Simulation summary

[DFT-HSE06] Ba5SrTa2N6 (Amm2): average distance from Ba to its 4 nearest neighbors = 2.869 Å